Computed values

AlGaSrS₄ in P4/nbm; PET-OMat-S (machine-learned potential); C44 18.13 GPa; ν (Hill average) 0.251; longitudinal acoustic velocity (polycrystalline average) 4.451 km/s; aggregate shear-wave velocity V_S 2.568 km/s; θ_D^el 293.1 K
KBrF in I4/mmm; r2SCAN+rVV10; unsigned quadrupole coupling constant (QCC) of Br 730 MHz; highest zero-field quadrupole resonance frequency of the Br nuclei 365 MHz; V_zz at the F nucleus 4.41 ×10²¹ V/m²; asymmetry parameter η of the F EFG tensor 0.00
Zn₅TaZr₄ in P4/mmm; DFT (r2SCAN); average Bader volume of Zr 16.6 Å^3; average Bader volume of Ta 17.9 Å^3; average Bader volume of Zn 18.8 Å^3
Ag₅LaBa₂S₆ in C2/m, missing silver atom, 4i site, fractional coordinates 0.36, 0, 0.04, growth regime where this defect forms most readily; r2SCAN with HSE06 band edges; formation energy with the Fermi level at midgap 0.13 eV
SnSrSe₂ in Pmn2₁; r2SCAN+rVV10 shifted to the HSE06 gap; refractive index along the a axis at 589 nm 4.32; b-axis refractive index at 589 nm 3.34; n_c(589 nm) 4.29
Pd₃MgCa₂ in R3̄m; DFT (r2SCAN); Pd 4d orbital occupancy per atom 9.6; Pd 4d-band center vs. E_F (occupied states) -2.97 eV
TiFeIrGa in F-43m; hybrid DFT (HSE06); theoretical direct band gap 0.93 eV
Pt₆TiY in P4/mmm; DFT (r2SCAN); E_form -1.00 eV atom⁻¹
Ti₆Ge₂Sb in P6̄2m; DFT (r2SCAN); C_abs/V of a small sphere in water (400–700 nm) 15 μm²/μm³; C_abs/V of a small sphere in water (700–1350 nm) 4.4 μm²/μm³
Al₃Cu₂Pt in Cmmm; MACE-MPA-0 (machine-learned potential); mean atomic volume 13.7 Å³/atom
Co₂ZnSbO₆ in P1, temperature: 600 K; r2SCAN+U; lattice contribution to the thermal conductivity along a within one grain of size 100 nm 2.7 W m⁻¹ K⁻¹; lattice thermal conductivity along the b axis within a single 100 nm grain 2.8 W m⁻¹ K⁻¹; lattice thermal conductivity along the c axis within a single 100 nm grain 2.4 W m⁻¹ K⁻¹
CaF₂(111) [Fm3̄m] with a SiO₂(101) [P4₁2₁2] overlayer; r2SCAN+rVV10; work of separation per unit area 1.89 J/m²; shortest film–substrate distance 1.60 Å; interfacial dipole 2.60 eV
3C-carborundum, Brᵢ diffusion, q=+1; RPA+ on HSE06's orbitals (remark: r2SCAN's barrier changed by -0.31 eV from the smaller supercell to the larger, so it may not be converged in the cell's size; In r2SCAN a form with the displaced host atom further from the guest, or the host further rearranged, lies up to 0.4 eV below the lowest compact form; this method missed its lab check); three-dimensional diffusion barrier 1.51 eV
YCu4In in F-43m; DFT (r2SCAN); R at λ = 450 nm 61 %; R at λ = 550 nm 70 %; R at λ = 633 nm 73 %; R at λ = 650 nm 73 %
C14H23NO2 in P-1; r2SCAN+rVV10; m_h* along a 1.9 mₑ
RuLaCa₂O₆ in Pc; r2SCAN and HSE06; largest longitudinal component of the piezoelectric stress tensor in any direction 0.28 C m⁻²; maximum longitudinal piezoelectric strain coefficient 4.0 pC/N; largest piezoelectric shear constant d 6.0 pC/N; absolute hydrostatic piezoelectric constant d_h 0.6 pC/N; largest longitudinal piezoelectric voltage constant 19.8 mV m/N; maximum thickness-mode electromechanical coupling coefficient k_t² 0.2 %
Zn2MnTa2O8 in C2/c; r2SCAN+U; frequency-pressure slope of the highest phonon mode 3.1 cm-1/GPa; Grueneisen coefficient of the highest-lying vibrational mode 0.53; lowest mode gamma of vibrations at 50 cm-1 or higher -0.27; K_0 143 GPa
Al₃Ga₂InAs₄Sb₂ in Cm, uniaxial [100] strain of +3%; PET-OMAD-S (machine-learned potential); mean atomic volume 26.0 Å³/atom
RuCa₄O₆ in R3̄c, (101̄1) slab, outermost layer O, subsurface 2 Ca, from the bulk band edges; hybrid DFT (HSE06); surface electron affinity 1.43 eV
Ga₂Ni₃La in P6/mmm; DFT (r2SCAN); imaginary dielectric function ε_2 (interband only) at 0.5 eV 52; imaginary dielectric function ε_2 (interband only) at 0.75 eV 43; imaginary dielectric function ε_2 (interband only) at 1 eV 32; imaginary dielectric function ε_2 (interband only) at 1.25 eV 29; imaginary dielectric function ε_2 (interband only) at 1.5 eV 25; imaginary dielectric function ε_2 (interband only) at 2 eV 19
sphalerite-type cadmium(II) telluride, free carriers (electrons); HSE06 with spin–orbit coupling; thermoelectric power (TEP) at 600 K with doping of 1e+18 per cubic centimetre -292 μV/K; thermoelectric power (TEP) at 600 K with doping of 1e+19 per cubic centimetre -123 μV/K
ZrI₂Br in Ama2; r2SCAN+rVV10; unscreened plasma frequency 0.73 eV; rms electron group velocity at E_F 2.48 ×10⁵ m/s; product of electrical resistivity ρ and carrier mean free path λ 288 ×10⁻¹⁶ Ω m²; lowest plasma frequency ω_p 0.24 eV; max. plasma freq. 1.19 eV; resistivity–mean free path product along the best axis 135 ×10⁻¹⁶ Ω m²
Sc₅Si₃/Si(111) Schottky junction, with segregated Y; DFT (r2SCAN); interfacial energy σ 0.31 J/m²
NiFeSb₄ in P2/m; DFT (r2SCAN); Fermi-level DOS including spin-orbit effects 0.23 per eV per atom